Within r²SCAN, MgAu5As in P4/mmm is found to have an Au 5d PDOS per atom integrated over occupied states of 9.7, a gold 5d band centre (filled states only, Fermi level at zero) of -4.69 eV, an As 4s PDOS per atom integrated over occupied states of 1.9, an arsenic 4s band centre (filled states only, Fermi level at zero) of -11.15 eV, an As 4p PDOS per atom integrated over occupied states of 3.8 and an arsenic 4p band centre (filled states only, Fermi level at zero) of -4.09 eV.